DFT results

At the r²SCAN level, Mg5Au3In (P63/mcm) shows a bulk modulus of 72 GPa. At the r²SCAN level, hexagonal Cr₄InGaN₂ (P-6m2, hexagonal) shows a bulk modulus of 138 GPa. At the r²SCAN level, MnGa2S4 (C2/c) shows a bulk modulus of 46 GPa. According to r2SCAN+rVV10, tetragonal CaSn₂Bi (P4/mmm, tetragonal) has a bulk modulus of 50 GPa. According to r²SCAN, monoclinic RuS₃O₉ (Cc, monoclinic) has a bulk modulus of 30 GPa. According to r2SCAN+rVV10, HBO2 (P212121) has a bulk modulus of 79 GPa. At the r2SCAN+U level, cubic KMg₄Mn₆O₁₅ (Im-3m, cubic) shows a bulk modulus of 126 GPa. According to r2SCAN+rVV10, CuNiTe2 (P-4m2) has a bulk modulus of 40 GPa. At the r²SCAN level, cubic MnIrPd₆ (Fm-3m, cubic) shows a bulk modulus of 196 GPa. At the r2SCAN+rVV10 level, SrLa5Se8 (I-4) shows a bulk modulus of 66 GPa. At the r²SCAN level, orthorhombic Ag₅Au₆Ge (Immm, orthorhombic) shows a bulk modulus of 122 GPa. According to r2SCAN+U, hexagonal MnTi₃O₈ (P6₃mc, hexagonal) has a bulk modulus of 150 GPa.